CoGaO$_{6}$Te (space group P4$_{2}$nm, tetragonal)
functional: r2SCAN+U
electronic permittivity: 5.17
ionic permittivity: 5.83
refractive index: 2.27
birefringence: 0.176
reflectance below the gap: 0.151
electronic polarisability: 12.5 Å³ per formula unit

CdHgZn (space group I4mm, tetragonal)
functional: r2SCAN+rVV10
plasma frequency along a: 8.21 eV
plasma frequency along b: 8.21 eV
plasma frequency along c: 7.32 eV
highest plasma frequency of any direction: 8.21 eV

NaScO$_{2}$(10$\bar{1}$4) [R$\bar{3}$m]/indium arsenide (110) [F$\bar{4}$3m] heterojunction
functional: r2SCAN+rVV10 with HSE06 band edges
valence offset (film less substrate): -2.01 eV
conduction offset (film less substrate): 3.48 eV

Tb6DyTe8 (space group Fm-3m)
functional: r2SCAN+rVV10
formation energy: -1.63 eV/atom